DFT results

Zn3WN4 (Pmm2)
functional: HSE06
unit-cell volume: 101.4 Å³
number of atoms in the cell: 8